Calculated properties

With r2SCAN+D3(BJ), we obtain for C14H12N2Se4 (P-1, #2) a unit-cell volume of 347.8 Å³, a number of atoms in the cell of 32 and a volume per atom of 10.87 Å³.

With r²SCAN, we obtain for Ag2HgSiS2Se2 (C2, #5) a conventional cell volume (16 atoms) of 382.1 Å³.

With MACE-MPA-0 (machine-learned potential), we obtain for BiTaS4 (I4_1/a, #88) a volume of the conventional unit cell of 584.8 Å³ and a number of formula units Z of 4.

Calculations on Sc3Ir2Ag (P4/mmm, #123) with r²SCAN yield a unit cell volume of 106.3 Å³ and a number of formula units Z of 1.

Calculations on Ba8P5I (I-4, #82) with r2SCAN+rVV10 yield a conventional cell volume (Z = 2) of 957.0 Å³.

With SevenNet-0 (machine-learned potential), we obtain for Ba2InAsO6 (Fm-3m) a unit cell volume of 552.5 Å³ and a number of atoms in the cell of 40.

With HSE06, we obtain for SrCaSiO4 (Pnma, #62) a conventional cell volume of 420.0 Å³, a number of atoms in the cell of 28 and a volume per atom of 15.00 Å³.

Calculations on BaSr4O5 (R-3m) with r²SCAN yield a unit cell volume (hexagonal axes) of 538.2 Å³ and a number of formula units Z of 3.

With PBE, we obtain for WOs3 (P6_3/mmc, #194) a unit-cell volume (Z = 2) of 117.7 Å³.

Calculations on La2Co2Ga2N (C2/m) with r²SCAN yield a cell volume V of 259.1 Å³ and a number of atoms in the cell of 14.

Calculations on Mn2Ga5 (P4/mbm, #127) with PBEsol yield a volume of the unit cell (Z = 2) of 198.2 Å³ and a volume per atom of 14.16 Å³.

Calculations on cubic PbZrO3 (Pm-3m) with r²SCAN yield a volume of the conventional unit cell of 71.95 Å³ and a number of atoms in the cell of 5.